Simulation summary

Within r2SCAN shifted to the HSE06 gap, NaNbSeS (No. 186) is found to have a calculated blueshift of the absorption onset from the bandgap of 0.62 eV, an absorption threshold for vertical transitions at α = 10 μm⁻¹ of 1.67 eV, a direct contribution to the absorption coefficient at 589 nm of 32 per μm and an ideal solar cell efficiency η (thickness L = 0.5 μm, direct absorption) of 16.0 %.
Er$_{3}$Ni$_{6}$Al$_{2}$ (No. 229) was studied in r²SCAN, where its per-atom electron population of the occupied Er(5d) states equals 2.3, its occupied Er 5d band center relative to the Fermi level equals -2.50 eV, its per-atom electron population of the occupied Ni(3d) states equals 8.9, its occupied Ni 3d band center relative to the Fermi level equals -2.07 eV, its per-atom electron population of the occupied Al(3p) states equals 2.4 and its occupied Al 3p band center relative to the Fermi level equals -3.27 eV.